DFT (PBEsol) gives TaIrCu2 (space group I4/mmm) a mean ρ_0 × λ over crystal directions of 10.10 10⁻¹⁶ Ω m², an in-plane ρ_0 × λ (⊥ c) of 7.517 10⁻¹⁶ Ω m², a ρ_0λ along c of 32.37 10⁻¹⁶ Ω m², a Poisson's ratio (Voigt–Reuss–Hill average) of 0.343, a polycrystalline longitudinal sound velocity of 4.786 km s⁻¹ and a transverse elastic wave velocity in the polycrystal of 2.339 km s⁻¹.